DFT results

With r²SCAN, we obtain for the (011) surface of NaAg3O2 (Ibam) (ending in half a plane of Na over O, from the bulk band edges) a surface electron affinity (EA) of 3.01 eV.
Calculations on the (010) facet of scrutinyite (PbO2) (film 14.8 angstroms in thickness) with HSE06 yield a surface electron affinity (EA) of 7.38 eV.
With r²SCAN+rVV10, we obtain for the (001) facet of C12H8Ag2FeN8 (C2/c) (terminated by half a layer of Ag, with CH beneath, from the bulk band edges) a surface electron affinity (EA) of 3.27 eV.
Calculations on the (010) facet of Ni3Fe4P6O24 (P-1) (terminated by half a layer of O, with half a layer of O and FeO beneath, from the bulk band edges) with r²SCAN+U yield a surface electron affinity (EA) of 5.17 eV.
Calculations on the (201) facet of CoMg2H5 (P4/nmm) (terminated by 2 H (out of CoH4), with half a layer of Mg2H2, CoH2 (out of CoH4) and 2 Mg beneath, from the bulk band edges) with HSE06 yield a surface electron affinity (EA) of 2.64 eV.
With r²SCAN, we obtain for the (010) surface of Ca5Al6O14 (Cmc21) (ending in 2 O (out of CaO2) over half a plane of Al2O2, Ca (out of CaO2) and 2 O, from the bulk band edges) a surface electron affinity (EA) of 1.67 eV.
Calculations on the (01-12) facet of Sr3LiSbO6 (R-3c) (terminated by half a layer of LiSr, with O beneath, from the bulk band edges) with HSE06 yield a surface electron affinity (EA) of -0.70 eV.
Calculations on a sheet of MgSn3O4 with r²SCAN yield an electron affinity (EA) of 2.63 eV.
With HSE06, we obtain for the (110) facet of NdP5 (P21/m) (NdP-terminated, with P beneath, from the bulk band edges) (remark: 4f levels left out) a surface electron affinity (EA) of 4.18 eV.
With WC, we obtain for the neutral point defect V_Cl in a sheet of AsSeCl (36-atom simulation cell) (remark: doubtful) an electron affinity (EA) of 4.93 eV.
Calculations on the (11-20) facet of Sr2AsI (R-3m) (film 13.7 angstroms in thickness) with PBEsol+D3 yield a surface electron affinity (EA) of 1.89 eV.
With HSE06, we obtain for the (11-23) surface of NdFe3(BO3)4 (R32) (ending in O over half a plane of O, Nd, half a plane of B, half a plane of O, O, BO, half a plane of Fe and O, from the bulk band edges) (remark: 4f levels left out) a surface electron affinity (EA) of 3.88 eV.
With PBEsol, we obtain for the (010) surface of Li2Ba2ZrS5 (C2/m) (6.0 Å film) a surface electron affinity (EA) of 4.09 eV.
With r²SCAN, we obtain for the (010) facet of ordered SnS0.5Te0.5 (Pmc21) (film 9.2 angstroms in thickness) a surface electron affinity (EA) of 4.09 eV.
With PBEsol, we obtain for Ti substituting for Sc in a sheet of ScOBr (1 in 8) an electron affinity (EA) of 4.46 eV.
With HSE06, we obtain for the (110) facet of Na6(PO4)2·H2O (C2/c) (terminated by half a layer of O, with half a layer of O and H beneath, from the bulk band edges) a surface electron affinity (EA) of 0.87 eV.
With HSE06, we obtain for the (210) surface of La2HfO5 (Pnma) (ending in 3 O over 2 O, from the bulk band edges) a surface electron affinity (EA) of 1.26 eV.
With r²SCAN, we obtain for the (103) surface of Cu2BeSnSe4 (I-4) (ending in Sn over Se, from the bulk band edges) a surface electron affinity (EA) of 4.49 eV.
Calculations on the (21-34) facet of IrIn6O12 (R-3) (O-terminated, with In6IrO10 beneath, from the bulk band edges) with HSE06 yield a surface electron affinity (EA) of 5.28 eV.
Calculations on the (10-11) facet of skutterudite Co2Ge3S3 (Ge2S2-terminated, with GeS2 beneath, from the bulk band edges) with r²SCAN yield a surface electron affinity (EA) of 4.22 eV.
Calculations on the (10-10) facet of β-TeO3 (film 7.2 angstroms in thickness) with PBEsol yield a surface electron affinity (EA) of 7.41 eV.
Calculations on the (01-12) surface of NiPdF6 (R-3) (ending in half a plane of F over 2 F and NiPd, from the bulk band edges) with HSE06 yield a surface electron affinity (EA) of 7.00 eV.
Calculations on the (100) facet of Zn4RhSc (F-43m) (Rh-terminated, with 2 Zn beneath, from the bulk band edges) with HSE06 yield a surface electron affinity (EA) of 3.64 eV.
Calculations on the (010) facet of Al4Sr3O9 (P-1) (O-terminated, with Al beneath, from the bulk band edges) with r²SCAN yield a surface electron affinity (EA) of 2.09 eV.
Calculations on the (110) facet of PuI4O12 (P42/n) (O-terminated, with I2O2 beneath, from the bulk band edges) with HSE06 yield a surface electron affinity (EA) of 5.71 eV.
With HSE06, we obtain for the (14-50) facet of WBi6O12 (R-3) (terminated by 2 Bi (out of Bi6WO4), with 2 O, 2 O, Bi4WO4 (out of Bi6WO4) and 2 O beneath, from the bulk band edges) a surface electron affinity (EA) of 1.80 eV.
With HSE06, we obtain for the (110) facet of FeK3O3 (C2/m) (O-terminated, with K beneath, from the bulk band edges) a surface electron affinity (EA) of 0.20 eV.
Calculations on the (10-1) surface of YO(OH) (P21/m) (ending in H over O, from the bulk band edges) with HSE06 yield a surface electron affinity (EA) of 0.65 eV.
With HSE06, we obtain for the (11-20) surface of Ba3InCl3F6 (P63/m) (ending in Cl over BaCl and BaF2, from the bulk band edges) a surface electron affinity (EA) of 1.77 eV.
With r²SCAN, we obtain for the (001) surface of SrSc2O4 (Cmcm) (ending in O over Sc, from the bulk band edges) a surface electron affinity (EA) of 2.75 eV.
With HSE06, we obtain for the (01-12) facet of Ga2SrSb2O7 (R32) (terminated by half a layer of O, with Sb beneath, from the bulk band edges) a surface electron affinity (EA) of 2.41 eV.
Calculations on the (10-1) facet of double perovskite NbInCa2O6 (O-terminated, with O, O and Ca beneath, from the bulk band edges) with HSE06 yield a surface electron affinity (EA) of 2.34 eV.